Simulation summary

According to DFT (PBEsol), BaLa2BeO5 (I4/mcm) has a volume of the unit cell (Z = 4) of 493.2 Å³ and a volume per atom of 13.70 Å³.